First-principles data

* amorphous Hf0.44Zr0.32Al0.16Ta0.08O1.96: r²SCAN+rVV10 (remark: a learned potential made the glass; this method failed its lab check; its conductivities tend to be low) Allen–Feldman thermal conductivity κAF at T = 600 K 1.04 W m⁻¹ K⁻¹
* MgSc3S4 in I4/mmm: r²SCAN CIE L* 74, CIELAB a* 3, b* (CIELAB color) 65, C* 66
* B2AsP in Pmc21: HSE06 calculated Eg 1.5 eV
* Ti5Nb5Mo2 in C2/m, vanadium on the niobium site (next to 2 Mo, 4 Nb and 8 Ti), 6.67% V: PBEsol N(E) within ~0.4 eV of EF 1.437 states/eV per atom
* CsReO4 in Pnma, (101) surface, ending in O over O, Re, O, ReO2, 2 O and Cs: r²SCAN ESS − EV (filled surface states) 0.69 eV, direction-averaged surface stress (tensile positive) 0.0 N/m
* MgPdAu6 in P-6m2: r²SCAN CIE L* 83, CIELAB a* 1, b* (CIELAB color) 7, C* 7
* Zr2VS4 in C2/m: HSE06 calculated Eg 0.0 eV
* SrScIn2 in P4/mmm: r²SCAN Sc 3d orbital occupancy per atom 1.8, DOS-weighted average of E − EF over occupied Sc 3d states -1.26 eV, In 5s orbital occupancy per atom 1.4, DOS-weighted average of E − EF over occupied In 5s states -5.35 eV, In 5p orbital occupancy per atom 2.6, DOS-weighted average of E − EF over occupied In 5p states -1.77 eV
* prilocaine in P-1, hydrogen vacancy defect (v_H), site 2i at 0.09 0.23 0.51, in equilibrium with the phases into which the crystal would decompose: r²SCAN+rVV10 with HSE06 band edges energy of defect formation with the Fermi level at the gap centre 1.41 eV
* HoZnPO in R-3m: r²SCAN+rVV10 volume 16 A^3/atom
* In3S4 in C2/m: rev-vdW-DF2 cell length a 6.709 Å, length of lattice vector b 3.861 Å, unit-cell parameter c 12.38 Å, ρ_calc 4.984 g/cm3, mean NN distance 2.619 Å, mean interatomic distance between indium and its 3 nearest neighbouring atoms 2.602 Å
* rhombohedral graphite (C) in R-3m, Li substituting for C, 1 in 50: r²SCAN net μ_spin per cell 3 μ_B, highest spin magnetic moment among all atomic sites 0.379 μ_B
* K2CdIn7 in P-4m2: r²SCAN with the coupling to phonons electronic heat capacity coefficient γel (r2SCAN functional) 11.96 mJ/(mol K²)
* Ti (0001) on AlF3 (10−10): r²SCAN+rVV10 (remark: the interface didn't stay intact; this method failed a lab check: a work of adhesion's change between two substrates) interface separation energy 1.69 J m⁻², adhesion work (no more than twice the surface energy of the metal) 1.69 J m⁻², Young contact angle θY 107 °
* Ba2Ga3Al5 in Ibam: r²SCAN bare plasma frequency ωpl 3.38 eV, √⟨v_F²⟩ 6.59 ×10⁵ m/s, bulk resistivity × electron mean free path 30.2 ×10⁻¹⁶ Ω m², minimum plasma frequency 2.02 eV, largest principal plasma frequency 4.01 eV, ρλ product along the best axis 22.5 ×10⁻¹⁶ Ω m²
* Zn3TeSe2 in Cc, selenium antisite on the zinc site (Se_Zn), site 4a at 0.03 0.41 0.02, in the growth that favours it most: r²SCAN+rVV10 with HSE06 band edges energy of formation for net charge +2 with the electron chemical potential at the VBM 2.03 eV, energy of formation for net charge +1 with the electron chemical potential at the VBM 2.12 eV, energy of formation for net charge 0 with the electron chemical potential at the VBM 2.72 eV, energy of formation for net charge -1 with the electron chemical potential at the VBM 4.19 eV, energy of formation for net charge -2 with the electron chemical potential at the VBM 5.79 eV
* Ba2La3S6 in C2/m: r²SCAN+rVV10 Ba 5d partial density of states at the Fermi level per eV per Ba atom 0.47, La 5d partial density of states at the Fermi level per eV per La atom 0.61, La 4f partial density of states at the Fermi level per eV per La atom 0.069, S 3p partial density of states at the Fermi level per eV per S atom 0.037
* Cs2Pd3S4 in Fmmm: r²SCAN + spin-orbit coupling (remark: The undoped crystal's own electrons and holes change the coefficient by 10 μV/K or more up to 10¹⁸ per cm³ at 900 K, and the second set's often at heavier doping and lower temperature too. Those values hang on the gap, and on giving electrons and holes the same relaxation time. r2SCAN usually makes a gap too narrow. HSE06 gives these bands a gap of 2.35 eV) thermopower S (undoped, T = 900 K) -659 μV/K
* RbBeI3 in C2/m, bromine on the iodine site (Br_I) (3-fold site), 1 in 18: r²SCAN substitution energy E_sub -0.7 eV
* LaRu2Sb2 in I4/mmm: r²SCAN magnitude of e²qQ/h at the Ru site 23.7 MHz, highest-frequency Ru NQR line 7.11 MHz, electric field gradient Vzz at Sb 16.2 ×10²¹ V/m², EFG asymmetry parameter η at the Sb site 0.00, magnitude of e²qQ/h at the Sb site 213 MHz, highest-frequency Sb NQR line 63.9 MHz
* CuCrTiSe4 in Imma: r²SCAN average Bader charge of Cu 0.49 e, average Bader charge of Cr 1.26 e, average Bader charge of Ti 1.73 e, average Bader charge of Se -0.87 e
* MnPd2Pt5 in I4/mmm: r²SCAN mean imaginary part of the interband dielectric function from 800 to 2500 nm 62
* Au8ZnAl2(100) surface in P-1, 9.0 Å film: SOGGA (remark: doubtful: it includes the strain energy of another functional's geometry) surface energy per unit area 1.2 J m⁻²
* KTl(SeH)2 in I4/m: r²SCAN electric field gradient Vzz at H 1.55 ×10²¹ V/m², EFG asymmetry parameter η at the H site 0.00, magnitude of e²qQ/h at the H site 0.107 MHz, highest-frequency H NQR line 0.081 MHz, electric field gradient Vzz at Se 36.8 ×10²¹ V/m², EFG asymmetry parameter η at the Se site 0.04
* Zr2Se3S3 in Pm: r²SCAN+rVV10 lowest optical phonon frequency ω_opt(Γ) 71 1/cm, max. Gamma-point phonon frequency (incl. LO/TO splitting) 530 1/cm, mean infrared-active phonon frequency 201 1/cm
* MgCdHg3S5 in R3m, -3% biaxial strain in the (10-10) plane: BEEF-vdW calculated smallest valence-to-conduction band gap at the same k-point 0.192 eV
* ZrTi3 in Cmcm: r²SCAN interband part of Im ε(ω) at a photon energy of 3 eV 16, interband part of Im ε(ω) at a photon energy of 5 eV 6.1
* hexagonal lanthanum oxide in P-3m1, silicon on the lanthanum site (Si_La): HSE06 (remark: shallow levels aren't counted) maximum stable defect charge q 1 e, most negative stable charge state -1 e
* Cr3Co4Sn2 in P-3m1: HSE06 (remark: not the ground state; doubtful) volume 15 A^3/atom
* Ca4Cu3Al in Pmm2: r²SCAN electric field gradient Vzz at Al 1.64 ×10²¹ V/m², EFG asymmetry parameter η at the Al site 0.43, magnitude of e²qQ/h at the Al site 5.80 MHz, highest-frequency Al NQR line 1.68 MHz
* CsTa4Ru7Ge2As4 in I-4m2: r²SCAN+rVV10 volume 19 A^3/atom
* Ba4AuSe3 in Pm-3m: r²SCAN + spin-orbit coupling mL(Au) with spins along the a direction -0.079 μ_B